Co3 Nb2 W2 [P6/mmm, no. 191] was studied in r2SCAN, where its conventional cell volume (7 atoms) equals 99.12 Å³. Within r2SCAN+rVV10, Hf1 S3 Zn1 [P3m1, no. 156] is found to have a unit cell volume (5 atoms) of 108.2 Å³ and a volume per atom of 21.64 Å³. Within BLYP, Al3 Pt1 Ta2 [P6_3/mmc, no. 194] is found to have a unit-cell volume (12 atoms) of 193.8 Å³. Nb5Se4 [I4/m] was studied in r2SCAN, where its volume of the conventional unit cell equals 341.2 Å³ and its number of formula units Z equals 2. Within PBE+U, MgFeO2 [I41/amd] is found to have a volume of the unit cell (32 atoms) of 327.4 Å³. Within PBEsol+D3, ilmenite CdSnO3 is found to have a cell volume (hexagonal axes) of 391.6 Å³ and a number of atoms in the cell of 30. Within PBEsol, CdInPSe [R3m] is found to have a volume of the conventional unit cell (hexagonal axes) of 319.8 Å³ and a number of formula units Z of 3. Within r2SCAN, O6 Sn1 Ti2 [P4_2/mnm, no. 136] is found to have a volume of the conventional unit cell (18 atoms) of 197.5 Å³. Au1 Br1 Cs1 I2 [I4/mmm, no. 139] was studied in r2SCAN+rVV10, where its unit-cell volume (20 atoms) equals 761.2 Å³ and its volume per atom equals 38.06 Å³. N2 Sr1 Ti1 [R-3m, no. 166] was studied in LDA, where its conventional cell volume (hexagonal axes) equals 145.5 Å³ and its number of atoms in the cell equals 12. In6P2Sb3As [Pmm2] was studied in PBEsol, where its unit cell volume (12 atoms) equals 363.5 Å³ and its volume per atom equals 30.29 Å³. BaTlO3 [Pm-3m] was studied in MACE-MPA-0 (machine-learned potential), where its volume of the unit cell equals 83.30 Å³ and its number of atoms in the cell equals 5. Within r2SCAN+rVV10, LiPd5Bi3 [P63/mcm] is found to have a cell volume (18 atoms) of 335.0 Å³ and a volume per atom of 18.61 Å³. Within r2SCAN+SOC, As3 Ga6 N1 P2 [P3m1, no. 156] is found to have a unit cell volume of 239.4 Å³ and a number of formula units Z of 1. Within r2SCAN, N1 Pr3 Sn1 [Pm-3m, no. 221] is found to have a unit cell volume (5 atoms) of 129.1 Å³ and a volume per atom of 25.83 Å³. L12 FePd3 [Pm-3m] was studied in vdW-DF3-opt2, where its volume of the unit cell equals 57.36 Å³, its number of formula units Z equals 1 and its volume per atom equals 14.34 Å³. Within r2SCAN, Co3 Mg1 Sb3 V2 [Imm2, no. 44] is found to have a volume of the unit cell (18 atoms) of 295.2 Å³ and a volume per atom of 16.40 Å³. Within PBE, In2GaSe3 [Immm] is found to have a unit cell volume of 295.6 Å³ and a number of formula units Z of 2. Within HSE06+D3, C18H10Cl2O2S2 [P2_1/c, no. 14] is found to have a conventional cell volume of 780.2 Å³, a number of formula units Z of 2 and a volume per atom of 11.47 Å³. Within r2SCAN0, α-quartz SiO2 [P3221] is found to have a cell volume V of 112.4 Å³ and a number of atoms in the cell of 9. Ca1 Cu2 O3 [Cmmm, no. 65] was studied in r2SCAN, where its unit cell volume (12 atoms) equals 142.0 Å³. Within r2SCAN, Hg1 Mg2 S4 Zn1 [I-42m, no. 121] is found to have a conventional cell volume of 361.2 Å³ and a number of formula units Z of 2. As1 Cr1 O4 [Cmcm, no. 63] was studied in SevenNet-0 (machine-learned potential) (remark: not the ground state), where its unit cell volume (Z = 4) equals 285.0 Å³ and its volume per atom equals 11.87 Å³. Within SCAN, Ag2 Ge1 Hg1 S4 [I-42m, no. 121] is found to have a unit cell volume of 366.1 Å³ and a number of atoms in the cell of 16. Within HSE06, Mo1 Ni2 [P6/mmm, no. 191] is found to have a unit-cell volume (Z = 1) of 35.48 Å³. C12H14N2O2Se4 [P21/c] was studied in r2SCAN+D3(BJ), where its unit cell volume (68 atoms) equals 784.7 Å³. Within r2SCAN+U+rVV10, Co1 Cs1 I4 Na1 [P2_1/m, no. 11] is found to have a unit cell volume (14 atoms) of 563.8 Å³ and a volume per atom of 40.27 Å³. Al1 As4 B1 Ga4 N2 [Cm, no. 8] was studied in HSE06, where its cell volume equals 414.1 Å³ and its number of formula units Z equals 2. Within MACE-MPA-0 (machine-learned potential), Ag3 Al2 Cu3 Ni2 [Pm, no. 6] is found to have a conventional cell volume (Z = 1) of 142.6 Å³. Al2 N1 P1 [P3m1, no. 156] was studied in r2SCAN, where its unit-cell volume equals 119.7 Å³ and its number of formula units Z equals 2. Within PBE, Si5 Sn3 [Pmm2, no. 25] is found to have a conventional cell volume of 206.5 Å³ and a number of formula units Z of 1. Within HSE06, C1 Cl2 N2 Pb2 [C2/m, no. 12] is found to have a volume of the unit cell of 306.0 Å³ and a number of atoms in the cell of 14.